Computed values

Within DFT-r2SCAN, kesterite BeCu2Se4Sn is found to have an ε_∞ of 11.0, a lattice contribution to the static dielectric constant of 2.30, a refraction index of 3.32, a double refraction of 0.015, a normal-incidence reflectance below the band gap of 0.289 and an electronic dipole polarizability of 31.7 Å³ per formula unit.
Ho(CH3ON)2(HCO2)3 (No. 5) was studied in DFT-HSE06, where its ε_∞ equals 2.48, its refraction index equals 1.58, its double refraction equals 0.040, its normal-incidence reflectance below the band gap equals 0.050 and its electronic dipole polarizability equals 19.3 Å³ per formula unit.
Within DFT-HSE06, K6MnTe4 (P63mc) is found to have an ε_∞ of 3.80, a refraction index of 1.95, a double refraction of 0.029, a normal-incidence reflectance below the band gap of 0.104 and an electronic dipole polarizability of 49.1 Å³ per formula unit.
Within r²SCAN+U with independent particles and G0W0's gap, Cr2O8Sr3 (No. 166) (on the r2SCAN+U structure) is found to have an ε_∞ of 4.47.
Within DFT-r2SCAN, antimony dioxide (SbO2) (No. 33) is found to have an ε_∞ of 4.80, a lattice contribution to the static dielectric constant of 13.5, a refraction index of 2.19, a double refraction of 0.123, a normal-incidence reflectance below the band gap of 0.139 and an electronic dipole polarizability of 5.22 Å³ per formula unit. Experiment gives SbO2 (Pna21) a refractive index of 2 (cervantite, at 589 nm).
Al2Cs2O9P2 (No. 2) was studied in DFT-r2SCAN, where its ε_∞ equals 2.40, its lattice contribution to the static dielectric constant equals 3.76, its refraction index equals 1.55, its double refraction equals 0.015, its normal-incidence reflectance below the band gap equals 0.046 and its electronic dipole polarizability equals 19.1 Å³ per formula unit.
Within r²SCAN+U and HSE06, Ruddlesden–Popper Cr3O10Sr4 is found to have an ε_∞ of 5.65, a lattice contribution to the static dielectric constant of 25.1, a refraction index of 2.38, a double refraction of 0.137, a normal-incidence reflectance below the band gap of 0.166 and an electronic dipole polarizability of 29.4 Å³ per formula unit.
Within DFT-HSE06, CaLaMnO6Sn (No. 1) is found to have an ε_∞ of 4.40, a refraction index of 2.10, a double refraction of 0.086, a normal-incidence reflectance below the band gap of 0.125 and an electronic dipole polarizability of 15.8 Å³ per formula unit.
Within DFT-r2SCAN, double perovskite Ca2GaO6Ta is found to have an ε_∞ of 4.19, a lattice contribution to the static dielectric constant of 20.0, a refraction index of 2.05, a double refraction of 0.016, a normal-incidence reflectance below the band gap of 0.118 and an electronic dipole polarizability of 14.1 Å³ per formula unit.
Within DFT-HSE06, BaSnGe3O9 (P-6c2) is found to have an ε_∞ of 2.92, a refraction index of 1.71, a double refraction of 0.005, a normal-incidence reflectance below the band gap of 0.068 and an electronic dipole polarizability of 19.9 Å³ per formula unit.
Lu5Y3O12 (I212121) was studied in DFT-r2SCAN, where its ε_∞ equals 3.82, its lattice contribution to the static dielectric constant equals 8.97, its refraction index equals 1.95, its double refraction equals 0.002, its normal-incidence reflectance below the band gap equals 0.104 and its electronic dipole polarizability equals 33.0 Å³ per formula unit.
zinc-blende aluminium antimonide was studied in r²SCAN and r²SCAN+rVV10, where its ε_∞ equals 10.2, its lattice contribution to the static dielectric constant equals 1.29, its refraction index equals 3.19, its double refraction equals 0.000, its normal-incidence reflectance below the band gap equals 0.273 and its electronic dipole polarizability equals 10.5 Å³ per formula unit. When it is measured, the electronic permittivity is 10.2 (cubic) and the refractive index is 3.4 (zincblende, 300 K).
Within DFT-HSE06, beta-osmium tetraphosphide is found to have an ε_∞ of 13.3, a refraction index of 3.65, a double refraction of 0.113, a normal-incidence reflectance below the band gap of 0.325 and an electronic dipole polarizability of 15.0 Å³ per formula unit.
aravaipaite (Pb3AlF9·H2O) (No. 2) was studied in DFT-HSE06, where its ε_∞ equals 2.80, its refraction index equals 1.67, its double refraction equals 0.019, its normal-incidence reflectance below the band gap equals 0.064 and its electronic dipole polarizability equals 18.5 Å³ per formula unit. Experiment gives it a refractive index of 1.694 (aravaipaite, single crystal, at 589 nm, greatest principal value).
Within DFT-HSE06, TaAsO4 (P-1) is found to have an ε_∞ of 4.27, a refraction index of 2.07, a double refraction of 0.136, a normal-incidence reflectance below the band gap of 0.121 and an electronic dipole polarizability of 10.2 Å³ per formula unit.
Within r²SCAN+U and HSE06, SrLaMnSbO6 (Pc) is found to have an ε_∞ of 4.02, a lattice contribution to the static dielectric constant of 14.6, a refraction index of 2.01, a double refraction of 0.018, a normal-incidence reflectance below the band gap of 0.112 and an electronic dipole polarizability of 15.9 Å³ per formula unit.
FeNb2NiSn2 (No. 122) was studied in DFT-HSE06, where its ε_∞ equals 22.8, its refraction index equals 4.78, its double refraction equals 0.046, its normal-incidence reflectance below the band gap equals 0.427 and its electronic dipole polarizability equals 22.1 Å³ per formula unit.
Within DFT-HSE06, Cs4Fe2S5 (No. 2) is found to have an ε_∞ of 4.05, a refraction index of 2.01, a double refraction of 0.281, a normal-incidence reflectance below the band gap of 0.113 and an electronic dipole polarizability of 41.4 Å³ per formula unit.
Within r²SCAN and r²SCAN+rVV10, dibismuth triselenide (Bi2Se3) (No. 11) is found to have an ε_∞ of 13.1, a lattice contribution to the static dielectric constant of 39.2, a refraction index of 3.62, a double refraction of 0.636, a normal-incidence reflectance below the band gap of 0.322 and an electronic dipole polarizability of 29.5 Å³ per formula unit. In experiments on Bi2Se3 (R-3m), the electronic permittivity is 29 (in the basal plane, 298 K, free-carrier (Drude) part separated, infrared reflectance oscillator fit).
Within DFT-HSE06, KBaPS4 (Pnma) is found to have an ε_∞ of 3.73, a refraction index of 1.93, a double refraction of 0.064, a normal-incidence reflectance below the band gap of 0.101 and an electronic dipole polarizability of 21.8 Å³ per formula unit.
AgScCr2O8·2H2O (P-1) was studied in DFT-HSE06, where its ε_∞ equals 3.64, its refraction index equals 1.91, its double refraction equals 0.129, its normal-incidence reflectance below the band gap equals 0.097 and its electronic dipole polarizability equals 22.4 Å³ per formula unit.
Within DFT-r2SCAN, Al3C3Sc (No. 194) is found to have an ε_∞ of 9.90, a lattice contribution to the static dielectric constant of 123, a refraction index of 3.15, a double refraction of 0.155, a normal-incidence reflectance below the band gap of 0.268 and an electronic dipole polarizability of 14.5 Å³ per formula unit.
BaSrMgBi2 (Cmc21) was studied in r²SCAN and r²SCAN+rVV10, where its ε_∞ equals 10.2, its lattice contribution to the static dielectric constant equals 6.76, its refraction index equals 3.20, its double refraction equals 0.046, its normal-incidence reflectance below the band gap equals 0.274 and its electronic dipole polarizability equals 33.3 Å³ per formula unit.
Within DFT-r2SCAN, AgAlSSe (No. 24) is found to have an ε_∞ of 5.69, a lattice contribution to the static dielectric constant of 2.47, a refraction index of 2.38, a double refraction of 0.077, a normal-incidence reflectance below the band gap of 0.167 and an electronic dipole polarizability of 13.3 Å³ per formula unit.